When TlRhBr6 (#12) is calculated with r2SCAN+rVV10, the m*_DOS (electrons) is 1.3 m_e, the conduction-band effective DOS at 300 K is 3.6e+19 cm^-3, the energy separation to the next conduction band is 0.38 eV, the hole mass is 2.0 m_e, the hole density-of-states effective mass is 2.4 m_e and the effective density of states at the valence band edge at 300 K is 9.2e+19 cm^-3.

When Sr2CaMg3 (#123) is calculated with r2SCAN, the a is 4.116 angstrom, the cell length c is 12.42 angstrom, the mass per unit volume is 2.274 g/cc and the nearest-neighbor distance averaged over all atoms is 3.532 angstrom.

We ran r2SCAN+rVV10 on Mn10C2N3 (#109) and found that its mean atomic volume is 10.9 Å3/atom.

We ran r2SCAN on Ca3Mg4Zn4 (Immm) and found that its magnesium electric field gradient (V_zz) is -0.74 ×10²¹ V/m², its asymmetry parameter of the electric field gradient at Mg is 0.00, its size of the Mg NMR quadrupolar coupling C_Q is 3.57 MHz and its Mg NQR frequency ν_NQR (highest line) is 1.07 MHz.